Calculated properties

Compound; Symmetry; Theory; Result
TiPdSb; #62; r2SCAN meta-GGA; "Sb 5p electron count per atom (filled states) 3.7; centroid of the occupied Sb 5p PDOS (E_F = 0) -4.21 eV"
CaAuGa; Imm2; r2SCAN meta-GGA; "Au 5d electron count per atom (filled states) 9.7; centroid of the occupied Au 5d PDOS (E_F = 0) -4.81 eV; Ga 4s electron count per atom (filled states) 1.4; centroid of the occupied Ga 4s PDOS (E_F = 0) -6.23 eV; Ga 4p electron count per atom (filled states) 2.9; centroid of the occupied Ga 4p PDOS (E_F = 0) -2.36 eV"
CrRh12Ir3; #123; r2SCAN meta-GGA; "Cr 3d electron count per atom (filled states) 4.8; centroid of the occupied Cr 3d PDOS (E_F = 0) -2.24 eV; Rh 4d electron count per atom (filled states) 8.1; centroid of the occupied Rh 4d PDOS (E_F = 0) -3.23 eV; Ir 5d electron count per atom (filled states) 7.8; centroid of the occupied Ir 5d PDOS (E_F = 0) -3.54 eV"
CuAsO3; #51; r²SCAN+rVV10; "Cu 3d electron count per atom (filled states) 9.3; centroid of the occupied Cu 3d PDOS (E_F = 0) -2.62 eV; As 4s electron count per atom (filled states) 0.9; centroid of the occupied As 4s PDOS (E_F = 0) -8.83 eV; As 4p electron count per atom (filled states) 1.4; centroid of the occupied As 4p PDOS (E_F = 0) -6.35 eV"
VTeSe4; #12; r²SCAN+rVV10; "V 3d electron count per atom (filled states) 3.7; centroid of the occupied V 3d PDOS (E_F = 0) -1.91 eV; Te 5s electron count per atom (filled states) 1.9; centroid of the occupied Te 5s PDOS (E_F = 0) -12.04 eV; Te 5p electron count per atom (filled states) 3.2; Se 4p electron count per atom (filled states) 4.4"
Ca2ZrIr3; #194; r2SCAN meta-GGA; "Zr 4d electron count per atom (filled states) 3.1; centroid of the occupied Zr 4d PDOS (E_F = 0) -2.62 eV; Ir 5d electron count per atom (filled states) 8.2; centroid of the occupied Ir 5d PDOS (E_F = 0) -2.52 eV"
La2Au4ZnAl3; #115; r2SCAN meta-GGA; "La 5d electron count per atom (filled states) 2.2; centroid of the occupied La 5d PDOS (E_F = 0) -2.29 eV; La 4f electron count per atom (filled states) 0.2; centroid of the occupied La 4f PDOS (E_F = 0) -1.91 eV; Au 5d electron count per atom (filled states) 9.6; centroid of the occupied Au 5d PDOS (E_F = 0) -5.25 eV"
Ni2Pt; #12; r2SCAN meta-GGA; "Ni 3d electron count per atom (filled states) 8.8; centroid of the occupied Ni 3d PDOS (E_F = 0) -2.19 eV; Pt 5d electron count per atom (filled states) 9.0; centroid of the occupied Pt 5d PDOS (E_F = 0) -3.87 eV"
Y8Rh3Pt2; Cmmm; r2SCAN meta-GGA; "Y 4d electron count per atom (filled states) 2.0; centroid of the occupied Y 4d PDOS (E_F = 0) -2.20 eV; Rh 4d electron count per atom (filled states) 8.4; centroid of the occupied Rh 4d PDOS (E_F = 0) -2.64 eV; Pt 5d electron count per atom (filled states) 9.0; centroid of the occupied Pt 5d PDOS (E_F = 0) -3.88 eV"
AgHgInBr4; #12; r²SCAN+rVV10; "Ag 4d electron count per atom (filled states) 9.9; Ag 4d-band center vs. VBM (occupied states) -2.83 eV; Hg 5d electron count per atom (filled states) 10; Hg 5d-band center vs. VBM (occupied states) -5.55 eV; In 5s electron count per atom (filled states) 0.9; In 5s-band center vs. VBM (occupied states) -6.78 eV"
BiRh3Te5; #10; r2SCAN meta-GGA; "Te 5s electron count per atom (filled states) 1.8; centroid of the occupied Te 5s PDOS (E_F = 0) -12.32 eV; Te 5p electron count per atom (filled states) 4.0; centroid of the occupied Te 5p PDOS (E_F = 0) -4.19 eV"
Pd2Pt9In; #123; r2SCAN meta-GGA; "Pd 4d electron count per atom (filled states) 9.3; centroid of the occupied Pd 4d PDOS (E_F = 0) -2.75 eV; Pt 5d electron count per atom (filled states) 8.9; centroid of the occupied Pt 5d PDOS (E_F = 0) -3.25 eV; In 5s electron count per atom (filled states) 1.1; centroid of the occupied In 5s PDOS (E_F = 0) -7.10 eV"
Sc4Pd2Ga; #166; r2SCAN meta-GGA; "Sc 3d electron count per atom (filled states) 1.8; centroid of the occupied Sc 3d PDOS (E_F = 0) -1.94 eV; Pd 4d electron count per atom (filled states) 9.2; centroid of the occupied Pd 4d PDOS (E_F = 0) -3.88 eV; Ga 4s electron count per atom (filled states) 1.3; centroid of the occupied Ga 4s PDOS (E_F = 0) -6.48 eV"
YZr4Rh5; #123; r2SCAN meta-GGA; "Y 4d electron count per atom (filled states) 2.0; centroid of the occupied Y 4d PDOS (E_F = 0) -2.36 eV; Zr 4d electron count per atom (filled states) 2.9; centroid of the occupied Zr 4d PDOS (E_F = 0) -3.11 eV; Rh 4d electron count per atom (filled states) 8.3; centroid of the occupied Rh 4d PDOS (E_F = 0) -3.12 eV"
BaCrV2O8; #164; r²SCAN+U; "O 2p electron count per atom (filled states) 4.8; O 2p-band center vs. VBM (occupied states) -2.62 eV"
Rb2ZnTe2; #72; r²SCAN+rVV10; "Te 5p electron count per atom (filled states) 5.2; Te 5p-band center vs. VBM (occupied states) -1.14 eV"